First-principles data

| Crystal | Space group | expt. | Method | Electron density of states mass [m_e] | Effective density of conduction states at 300 K [per cm³] | Distance to the next conduction band [eV] | Hole mass [m_e] | Hole density of states mass [m_e] | Effective density of valence states at 300 K [per cm³] |
|---|---|---|---|---|---|---|---|---|---|
| C$_7$H$_4$N$_2$O$_2$S$_2$ | P2$_1$/c, No. 14 | - | r2SCAN+rVV10 | 8.4 | 6.1e+20 | 0.00 | 21 | 14 | 1.4e+21 |
| Ag3TeS3Br | R3m | - | r2SCAN+rVV10 | 0.28 | 3.7e+18 | 0.29 | 1.8 | 1.6 | 5.1e+19 |
| Rb$_3$NpO$_4$(OH)$_2$·3H$_2$O | C2/c, No. 15 | - | r2SCAN meta-GGA | 42 | 6.9e+21 | 0.00 | 18 | 16 | 1.7e+21 |
| CuInTe2 | I-42d | hole mass 0.158 m_e (chalcopyrite, split-off, optical) | r2SCAN+rVV10 | 0.057 | 3.4e+17 | 0.79 | 0.48 | 1.2 | 3.5e+19 |